Simulation summary

ordered Ba0.5Sr0.5O (R-3m, rhombohedral) was studied in r²SCAN, where its volume of the unit cell (hexagonal axes, 12 atoms) equals 232.2 Å³ and its volume per atom equals 19.35 Å³.
Ti5AlPb2 (I4/mcm, tetragonal) was studied in PBEsol, where its unit cell volume (32 atoms) equals 579.0 Å³ and its volume per atom equals 18.09 Å³.
LaFeSnO5 (Pc, monoclinic) was studied in r²SCAN+U+rVV10, where its volume of the conventional unit cell (32 atoms) equals 418.2 Å³.
Hf2V3Rh (R-3m, rhombohedral) was studied in PET-OMAD-S (machine-learned potential), where its unit cell volume (hexagonal axes, 18 atoms) equals 283.2 Å³.